Simulation summary

Formula, Space group, Functional, Result
Hf2GeSiO8, C2/m, r2SCAN, cell volume 251.5 Å³; number of formula units Z 2; volume per atom 10.48 Å³
monoclinic Cd₂Zn₄STe₂Se₃, No. 8, HSE06, cell volume (24 atoms) 632.0 Å³; volume per atom 26.33 Å³
L12 TiPd₃, -, optB86b-vdW, cell volume 58.96 Å³; number of atoms in the cell 4; volume per atom 14.74 Å³
orthorhombic Nb₃Ta₂W₃, No. 71, r²SCAN+SOC, cell volume (Z = 2) 274.0 Å³
monoclinic Zr₂CoGe, No. 11, r²SCAN+rVV10, cell volume 141.0 Å³; number of formula units Z 2; volume per atom 17.62 Å³
Si3As4, P-43m, LDA, cell volume (7 atoms) 149.0 Å³
W3Ta3B2P2, Amm2, PET-OMAD-S (machine-learned potential), cell volume (Z = 2) 262.0 Å³; volume per atom 13.10 Å³
delafossite copper(I) aluminate, No. 166, MACE-MPA-0 (machine-learned potential), cell volume (hexagonal axes) 123.8 Å³; number of formula units Z 3